Simulation summary

Y3Mg3PtZn2 (P-62m)
functional: DFT-r2SCAN
plasma energy ħω_p: 3.33 eV
r.m.s. Fermi speed: 2.92 ×10⁵ m/s
ρ·λ: 15.0 ×10⁻¹⁶ Ω m²
smallest intraband plasma frequency: 2.68 eV
highest plasma frequency ω$_p$ in any direction: 4.35 eV
electrical resistivity times electron mean free path (ρ·λ) for transport along the best axis: 8.83 ×10⁻¹⁶ Ω m²

KTaO3 (Pm-3m), +3.6% shear strain between [110] and [001]
functional: DFT-PBEsol
nearest-neighbor distance averaged over all atoms: 2.151 angstrom
minimum distance from O to its nearest neighbors: 1.993 angstrom
maximum distance from O to its first-shell neighbors: 1.993 angstrom

hexagonal NbNi$_6$Cu (No. 187)
functional: DFT-r2SCAN
NN Ni–Ni separation: 2.45 angstrom
minimum nickel–copper bond distance d$_{min}$: 2.51 angstrom
minimum niobium–nickel bond distance d$_{min}$: 2.54 angstrom

tetragonal BaMgAsF (No. 129), La$_{\mathrm{Ba}}$, in the growth that favours it most
functional: r2SCAN with HSE06 band edges
remark: further charges may be stable
formation energy with the Fermi level at midgap: -0.12 eV

Bi2MgHfO6 (R3)
functional: DFT-r2SCAN
Fröhlich coupling constant α for electrons: 2.12
electron-polaron binding energy E$_b$: 125 meV
m*$_{pol}$ (electron): 0.98 m₀
average LO phonon energy: 58 meV

hexagonal dihafnium sulfide (Hf$_2$S) (No. 194), I$_{\mathrm{S}}$, 1 in 8
functional: MACE-MPA-0 (machine-learned potential)
substitution energy: 3.43 eV

cubic Laves phase LaFe$_2$
functional: DFT-HSE06
formation energy: 0.24 eV atom⁻¹

C11H11NOS2 (P-1)
functional: r2SCAN+rVV10 shifted to the HSE06 gap
refractive index extrapolated to infinite wavelength: 1.95
high-frequency dielectric constant: 3.81
RI at 589 nm: 2.08
optical birefringence (λ → ∞): 0.685
birefringence at 589 nm: 0.911
direct-transition absorption onset at α = 1 × 10⁴ cm⁻¹: 3.07 eV

monoclinic Li$_2$EuGeSeS$_3$ (No. 8)
functional: DFT-r2SCAN
total magnetic moment per atom: 0.00 μB per atom

alpha-strontium metasilicate (No. 15), Sr$_{\mathrm{i}}$
functional: DFT-HSE06
remark: further charges may be stable
ε(+/2+) − E$_v$: 5.67 eV
E$_c$ − ε(+/2+): 0.75 eV

Pt2TeSe3 (C2/m)
functional: r2SCAN + spin-orbit coupling
remark: The undoped crystal's own electrons and holes change the coefficient by 10 μV/K or more up to 10²⁰ per cm³ at 300 K, up to 10²⁰ at 600 K and up to 10²¹ at 900 K, and the second set's often at heavier doping and lower temperature too. Those values, of which some even have their sign reversed, hang on the gap, and on giving electrons and holes the same relaxation time. r2SCAN usually makes a gap too narrow. HSE06 gives these bands a gap of 0.30 eV
undoped electrical conductivity over relaxation time along the best-conducting direction at room temperature: 1.0 ×10¹⁸ per Ω m s
undoped electrical conductivity over relaxation time along the best-conducting direction at 600 K: 5.5 ×10¹⁸ per Ω m s
undoped electrical conductivity over relaxation time along the best-conducting direction at 900 K: 12 ×10¹⁸ per Ω m s
σ$_2$/τ (undoped, 300 K): 0.83 ×10¹⁸ per Ω m s
σ$_2$/τ (undoped, 600 K): 4.7 ×10¹⁸ per Ω m s
σ$_2$/τ (undoped, 900 K): 11 ×10¹⁸ per Ω m s

α-cristobalite-type SiO$_2$(001)–W(110) interface
functional: r2SCAN+rVV10 with HSE06 band edges
φ$_{Bn}$: 3.19 eV
lab value: W on SiO2 (amorphous): Schottky barrier for electrons 3.6 eV (film, 300 K, photoelectric threshold, metal into oxide, internal photoemission)

YBi2O3Cl3 (P4/nmm)
functional: DFT-HSE06
formation energy: -1.90 eV atom⁻¹

tetragonal Ir$_2$PtNi (No. 119), +0.75% biaxial strain in the (001) plane
functional: DFT-PBEsol
density of states within about 0.2 eV of the Fermi energy: 1.172 states/eV per atom
average Fermi velocity: 3.388 10⁵ m/s
total energy per atom referenced to zero strain: 2.392 meV atom⁻¹
average in-plane normal stress (+ tensile, − compressive): 3.642 GPa

orthorhombic YScSn$_2$ (No. 26)
functional: DFT-r2SCAN
Y 4d PDOS per atom integrated over occupied states: 2.2
yttrium 4d band centre (filled states only, Fermi level at zero): -2.04 eV
Sc 3d PDOS per atom integrated over occupied states: 1.8
scandium 3d band centre (filled states only, Fermi level at zero): -1.41 eV
Sn 5s PDOS per atom integrated over occupied states: 1.4
tin 5s band centre (filled states only, Fermi level at zero): -7.80 eV

trigonal SrAg$_2$Te$_2$ (No. 164)
functional: DFT-PBEsol
remark: without LO-TO splitting
highest Γ-point phonon frequency: 131 cm⁻¹

BaMnWO6 (P312), +2% uniaxial strain along [11-20]
functional: WC
largest local magnetic moment (spin contribution): 2.650 Bohr magnetons

tetragonal BaCo$_2$Ge$_2$ (No. 139)
functional: DFT-r2SCAN
remark: without LO-TO splitting
highest Γ-point phonon frequency: 277 cm⁻¹

orthorhombic GaAl$_4$Sb$_5$ (No. 44)
functional: HSE06 + spin-orbit coupling
Seebeck coefficient S of the undoped material at 900 K: -148 uV/K

MgPd5Te (P4/mmm)
functional: DFT-r2SCAN
Pd 4d PDOS per atom integrated over occupied states: 9.4
palladium 4d band centre (filled states only, Fermi level at zero): -2.85 eV
Te 5s PDOS per atom integrated over occupied states: 1.7
tellurium 5s band centre (filled states only, Fermi level at zero): -12.87 eV
Te 5p PDOS per atom integrated over occupied states: 4.0
tellurium 5p band centre (filled states only, Fermi level at zero): -4.96 eV

orthorhombic Ba$_2$YNi$_3$O$_7$ (No. 47)
functional: DFT-HSE06
maximum magnitude of the atomic-sphere moment μ(Ni): 1.55 Bohr magnetons
maximum magnitude of the atomic-sphere moment μ(O): 0.11 Bohr magnetons

Ag3Zn7Al (P3m1)
functional: DFT-r2SCAN
lightness (L*): 92
redness (a*): 0.00
yellowness (b*): -1
C* (CIELAB color): 1

monoclinic KP$_2$BiS$_6$ (No. 4), neutral V$_{\mathrm{P}}$ (site 2 of 2), 40-atom cell, from the pure elements
functional: PET-OMat-S (machine-learned potential)
formation energy: 2.11 eV

orthorhombic hafnium digermanide (HfGe$_2$) (No. 70)
functional: rev-vdW-DF2
calculated bandgap energy: 0.00 eV
lab value: HfGe2 (Cmcm): band gap 0 eV (a metal, no gap)

Ga$_2$O$_3$–In$_2$O$_3$–SnO$_2$ glass (38.7 mol% Ga$_2$O$_3$, 29.4 mol% In$_2$O$_3$, 31.9 mol% SnO$_2$)
functional: r2SCAN+rVV10
remark: a learned potential made the glass; this method failed its lab check; its conductivities tend to be low
Allen-Feldman thermal conductivity at 100 K: 0.434 W/m-K
Allen-Feldman thermal conductivity at 150 K: 0.574 W/m-K
Allen-Feldman thermal conductivity at 200 K: 0.671 W/m-K
Allen-Feldman thermal conductivity at 250 K: 0.738 W/m-K
Allen-Feldman thermal conductivity at 400 K: 0.843 W/m-K
Allen-Feldman thermal conductivity at 500 K: 0.875 W/m-K

orthorhombic InAl$_4$Sb$_5$ (No. 44), Sb$_{\mathrm{i}}$
functional: r2SCAN+rVV10 with HSE06 band edges
remark: further charges may be stable
zero-phonon line for electron capture in charge state +1: 0.87 eV
d$_{FC}$ (electron capture, initial charge state +1): 0.52 eV
mean phonon energy ħω for electron capture at q = +1: 8 meV
lower-bound Huang-Rhys factor for capture of an electron by the defect with charge +1: 65.0
classical NMP barrier (e⁻ capture, initial charge state +1): 0.06 eV

orthorhombic C$_3$Te$_2$ (No. 64), at 4 GPa
functional: HSE06+D3(BJ)
calculated bandgap energy: 0.00 eV

anti-NiAs-type niobium(III) nitride, -0.5% biaxial strain in the (11-20) plane
functional: DFT-PBEsol
density of states within about 0.2 eV of the Fermi energy: 0.205 states/eV per atom
average Fermi velocity: 4.815 10⁵ m/s
total energy per atom referenced to zero strain: 1.156 meV atom⁻¹
average in-plane normal stress (+ tensile, − compressive): -3.508 GPa

RbNaPbF6 (P312)
functional: DFT-r2SCAN
F 2p PDOS per atom integrated over occupied states: 5.6
F 2p-band center vs. VBM (occupied states): -0.68 eV

rhombohedral Nb$_2$Fe$_3$Ge (No. 166)
functional: r2SCAN + spin-orbit coupling
m$_L$(Fe) with spins along the c direction: 0.046 Bohr magnetons
Nb orbital moment for magnetization along the a axis: -0.004 Bohr magnetons

orthorhombic SrAu$_3$In$_3$ (No. 59)
functional: PBEsol + spin-orbit coupling
superconducting transition temperature for μ* = 0.10: 0.37 K
superconducting transition temperature for μ* = 0.16: 0.00 K

CdSnP$_2$(110) [I$\bar{4}$2d]/InGaAs$_2$(112) [P$\bar{4}$m2] [zincblende (110)] interface, lattice match 2
functional: r2SCAN+rVV10 with dielectric-dependent hybrid r2SCAN band edges
remark: not checked against measurements
valence band step from the substrate to the film: -0.42 eV
conduction band step from the substrate to the film: 0.28 eV